DFT results

AgAlGeSe4 in I-4 | r2SCAN+rVV10 | volume of the conventional unit cell (14 atoms) 347.8 Å³ | volume per atom 24.84 Å³
LiCa2PaTe4 in P2/m | r2SCAN+rVV10 | cell volume 246.1 Å³ | number of formula units Z 1